DFT results

1. CoFeB2 [No. 31]: PET-OMat-S (machine-learned potential) cell volume V 62.89 Å³, number of atoms in the cell 8
2. CuTi3Zr3Se2 [No. 189]: r²SCAN+rVV10 unit cell volume 156.3 Å³, number of atoms in the cell 9
3. Zn3Cu2AgHf3 [No. 189]: r2SCAN conventional cell volume 147.5 Å³, number of atoms in the cell 9
4. PdBi3 [I4/mmm]: LDA conventional cell volume 437.1 Å³, number of formula units Z 4
5. K2NaLiSe2 [P-4m2]: optB88-vdW volume of the unit cell 159.8 Å³, number of atoms in the cell 6
6. Cu4SO4Te [No. 1]: r²SCAN+rVV10 volume of the conventional unit cell (20 atoms) 257.2 Å³
7. Sn2Cu2Ca [No. 12]: PBEsol conventional cell volume 206.7 Å³, number of formula units Z 2
8. LaOF [P4/nmm]: r2SCAN unit cell volume (6 atoms) 85.32 Å³, volume per atom 14.22 Å³